Computed values

Task: estimate the r2SCAN+rVV10 shifted to the HSE06 gap result for SnGe3Se4 in No. 6.
Answer: refractive index in the long-wavelength limit 3.62, ε∞ 13.1, RI at 589 nm 4.88, zero-frequency electronic birefringence Δn(0) 0.141, birefringence at 589 nm 0.490 and threshold energy for direct absorption of 1 per micrometer 1.57 eV

Q: What does HSE06 give for Zn4P2IBr in No. 82?
A: The computed direct band gap is 2.766 eV.

Q: What does r2SCAN+rVV10 give for diantimony tritelluride (Sb2Te3) in No. 12?
A: The elastic modulus c46 is 6.7 GPa.

Task: estimate the r2SCAN result for lithium chromium plutonium sulfide (Li4CrPu3S8) in No. 166.
Answer: closest Cr–S contact distance 2.55 angstrom, closest Li–S contact distance 2.68 angstrom and closest Pu–S contact distance 2.75 angstrom

Task: estimate the dielectric-dependent PBE0 result for the 4H-SiC–a-La0.6Si0.4O1.03N0.44 interface (remark: a learned potential made the glass).
Answer: computed dielectric film band gap (Eg) 4.41 eV

Task: estimate the r2SCAN+rVV10 result for a monoclinic HfO2(11-1)/cubic SiC2N4(100) junction.
Answer: smallest cross-interface atomic separation 1.63 angstrom

Task: estimate the r2SCAN result for intermetallic CrFe2Pt8 in No. 12.
Answer: μ0M 0.37 T and spin polarization at EF -32 %

Q: What does r2SCAN give for Eu2H2ICl in No. 99?
A: The convex hull distance ΔE_hull is 15 meV/atom, the energy of cohesion is 3.47 eV atom⁻¹, the theoretical density is 5.86 g/cm³ and the formation energy per atom including spin-orbit coupling is -1.529 eV atom⁻¹.

Task: estimate the r2SCAN result for Ag2CdGeS4 in No. 121.
Answer: lowest ω_opt(Γ) (< 0 if imaginary) 34.85 cm^-1

Q: What does r2SCAN give for intermetallic CeNi4Al in No. 65?
A: The density of states at the Fermi level is 1.00 per eV per atom.

Task: estimate the r2SCAN+rVV10 with HSE06 band edges result for Li_Cd in CdIn4P4Se in No. 160 (in the growth limit that most favours this defect).
Answer: formation energy at the VBM for charge state 0 1.17 eV and formation energy at the VBM for charge state -1 1.23 eV

Q: What does r2SCAN+rVV10 give for Cs2PoO3 in P321?
A: The electric field gradient Vzz at Po is -62.9 ×10²¹ V/m², the EFG asymmetry parameter η at the Po site is 0.00, the electric field gradient Vzz at O is 11.4 ×10²¹ V/m², the EFG asymmetry parameter η at the O site is 0.10, the magnitude of e²qQ/h at the O site is 7.03 MHz and the highest O NQR frequency is 2.11 MHz.

Task: estimate the r2SCAN result for intermetallic Zr8Ti in No. 139.
Answer: ωp 4.87 eV, root-mean-square Fermi velocity 3.78 ×10⁵ m/s, bulk resistivity × electron mean free path 8.42 ×10⁻¹⁶ Ω m², lowest free-carrier plasma energy 4.84 eV, maximum plasma frequency 4.95 eV and product of resistivity and electron mean free path along the most favourable axis 7.93 ×10⁻¹⁶ Ω m²

Q: What does r2SCAN give for perovskite LuGaO3 in Pnma?
A: The rms displacement of O along the a axis at 298 K is 0.069 angstrom, the RMS atomic displacement (O, b axis, 298 K) is 0.075 angstrom and the u_rms,∥c(O, 298 K) is 0.071 angstrom.

Task: estimate the HSE06+D3(BJ) result for a nanosheet of hafnium zirconium tin sulfide (Hf2ZrSnS8) in No. 6 (2-layer).
Answer: surface electron affinity χ 5.5 eV

Task: estimate the r2SCAN+rVV10 result for barium silver phosphide (Ba6AgP2) in No. 162.
Answer: μ_Ag -0.05 Bohr magnetons